DFT results

## triclinic TiMo3Sb4O4F36 (P1)
r²SCAN+rVV10 results
remark: the magnetic order is undecided
magnetic moment: 2.00 μB per formula unit

## cubic Ba2ZnF6 (Fm-3m)
hybrid DFT (HSE06) results
magnetic moment: 0.00 μB per formula unit